First-principles data

Task: estimate the r²SCAN shifted to the HSE06 gap result for tetragonal BaSrCu2S2F2 (space group P4mm).
Answer: ordinary index n_o at 589 nm (E ⊥ c) 2.38 and n_c(589 nm) 2.21

Q: What does r²SCAN shifted to the HSE06 gap give for BaCa2WN4 (space group Pbca)?
A: The n_a(589 nm) is 2.38, the refractive index along the b axis at 589 nm is 2.42 and the n_c(589 nm) is 2.40.

Q: What does r²SCAN shifted to the HSE06 gap give for orthorhombic Cr2SeS2 (space group Immm)?
A: The n_a(589 nm) is 4.17, the refractive index along the b axis at 589 nm is 1.70 and the n_c(589 nm) is 4.01.

Task: estimate the r²SCAN shifted to the HSE06 gap result for monoclinic Ag3Cu2PuO6 (space group C2/m).
Answer: n(589 nm) at 41° from the a axis 2.45, refractive index (589 nm, 26° from c) 2.74 and refractive index along the b axis at 589 nm 2.98